First-principles data

Task: estimate the r2SCAN result for AlGa3Sb2Bi2 (Fmm2).
Answer: mean bond length at the Al site for 4-fold coordination 2.714 Å